HSE run on monoclinic Pt2GaSbS2 [P21, no. 4] finished: calculated least direct gap = 0.98 eV, density = 9.86 g/cm³, energy above competing phases = 36 meV/atom
rVV10 run on hexagonal TeAsBr [P63mc, no. 186], on the lattice of TeAsCl finished: lowest optical phonon at the zone centre (negative if imaginary) = 35.63 cm⁻¹
PET-OMat-S+D3(BJ) (machine-learned potential) run on rhombohedral AlBP2 [R3m, no. 160] finished: lowest optical phonon at the zone centre (negative if imaginary) = 139.9 cm⁻¹, mean lattice thermal conductivity at 300 K = 68.24 W/(m K), lattice thermal conductivity across the c axis at 300 K = 66.05 W/(m K), lattice thermal conductivity along the c axis at 300 K = 72.64 W/(m K), mean lattice thermal conductivity at 300 K with a single isotope of each element = 69.05 W/(m K)
PET-MAD-S 1.6 (machine-learned potential) run on Mg4RhPd2Au [R-3m] finished: lowest optical phonon at the zone centre (negative if imaginary) = 75.22 cm⁻¹
HSE run on beta-Si3N4, carbon-magnesium pair (C_Si–Mg_Si) (remark: the host may rearrange around C_Si–Mg_Si(+1); shallow levels aren't counted) finished: highest stable charge = 1 e
r2SCAN+SOC run on orthorhombic Fe2NiPd6 [Fmmm, no. 69] finished: orbital moments (spins along c, Ni) = 0.058 μB, orbital moments (spins along a, Ni) = 0.055 μB
r2SCAN+rVV10 run on monoclinic In4BiTe2 [C2/m, no. 12] finished: elastic constant (C44) = 5.5 GPa, elastic constant (C55) = 13.2 GPa, elastic constant (C66) = 20.2 GPa, elastic constant (C15) = 6.9 GPa, elastic constant (C25) = 6.4 GPa, elastic constant (C35) = 1.2 GPa
r²SCAN run on tetragonal CaRuPtGe2 [I-4m2, no. 119] finished: states at the Fermi level = 0.28 per eV per atom
LDA run on monoclinic CsRbP2F8 [C2, no. 5] (remark: doubtful) finished: hole mass (harmonic mean over directions) = 5.213 m_e
PBEsol+DMFT run on orthorhombic CrV2CN2 [Fmmm, no. 69] finished: largest lasting moment of a d shell in the paramagnet = 0.804 μB, largest instantaneous moment of a d shell = 2.032 μB, mass enhancement of the quasiparticles = 1.641
r2SCAN+SOC run on tetragonal In2SnSe [I-42d, no. 122] (remark: The undoped crystal's own electrons and holes change the coefficient by 10 μV/K or more up to 10¹⁹ per cm³ at 300 K, up to 10²⁰ at 600 K and up to 10²⁰ at 900 K, and the second set's often at heavier doping and lower temperature too. Those values, of which some even have their sign reversed, hang on the gap, and on giving electrons and holes the same relaxation time. r2SCAN can close a real gap) finished: undoped Seebeck coefficient (a, 300 K) = -59 μV/K, undoped Seebeck coefficient (a, 600 K) = -65 μV/K, undoped Seebeck coefficient (a, 900 K) = -70 μV/K, undoped Seebeck coefficient (c, 300 K) = -56 μV/K, undoped Seebeck coefficient (c, 600 K) = -57 μV/K, undoped Seebeck coefficient (c, 900 K) = -59 μV/K
HSE run on cubic Y2O3 [Ia-3], interstitial C finished: transition level above valence band (0/-1) = 3.73 eV, transition level below conduction band (0/-1) = 1.92 eV, transition level above valence band (-1/-2) = 4.57 eV, transition level below conduction band (-1/-2) = 1.08 eV
HSE run on triclinic EuGeS3(001) surface [P-1, no. 2], terminated by 3 S, with Eu beneath, from the bulk band edges finished: surface electron affinity = 3.24 eV
r2SCAN with HSE06 band edges run on cubic Ga3AlP4 [P-43m, no. 215], gallium-on-aluminum antisite defect (Ga_Al), in the growth that favours it most finished: formation energy with Fermi level in mid gap = -0.02 eV
r²SCAN run on trigonal Sr3Sc2IrO9 [P-3m1, no. 164] finished: electron mass (in the ab plane) = 1.1 m_e
r2SCAN+rVV10 run on hexagonal boron nitride (0001) covered by cubic dysprosium dihydride (111) finished: shortest distance across = 3.02 Å, interface dipole = 0.470 eV